First-principles data

formula  space group  theory  result
Sb2SeSI2  Pmc21  PBE+D3(BJ)  volume of the unit cell 357.8 Å³; number of formula units Z 2; volume per atom 29.81 Å³
AgAl6  C2/m, No. 12  EAM (force field)  volume of the unit cell (Z = 2) 232.7 Å³
B2 ZrRu  -  PET-OMat-S (machine-learned potential)  volume of the unit cell (2 atoms) 34.99 Å³
Eu2MnSi2O7  P-421m, No. 113  r2SCAN+U  volume of the unit cell (Z = 2) 339.6 Å³
MnNiCuAl  F-43m, No. 216  r²SCAN  volume of the unit cell 198.2 Å³; number of formula units Z 4; volume per atom 12.39 Å³
Sn(CN2)2  Pbcn  r2SCAN+rVV10  volume of the unit cell 393.7 Å³; number of atoms in the cell 28
pyrite cobalt disulphide  -  MS2  volume of the unit cell 169.6 Å³; number of atoms in the cell 12; volume per atom 14.13 Å³
Zn2ZrO4  Pbam, No. 55  r²SCAN  volume of the unit cell (Z = 2) 165.6 Å³; volume per atom 11.83 Å³
CdHgPBr  Pmm2, No. 25  PBEsol  volume of the unit cell (Z = 1) 116.4 Å³; volume per atom 29.09 Å³
SiGe  P3m1  PBEsol  volume of the unit cell (8 atoms) 171.6 Å³
SmNiSi  I41md, No. 109  r²SCAN  volume of the unit cell 232.1 Å³; number of atoms in the cell 12; volume per atom 19.34 Å³
Rb5AgAs2  R-3m, No. 166  PET-OMat-S (machine-learned potential)  volume of the unit cell (hexagonal axes) 912.0 Å³; number of atoms in the cell 24; volume per atom 38.00 Å³